- HfNF (No. 14), temperature: 600 K: r2SCAN meta-GGA κL along a 1.8 W/(m·K), κ_lat (b axis) 3.9 W/(m·K), lattice part of the thermal conductivity along c 4.9 W/(m·K)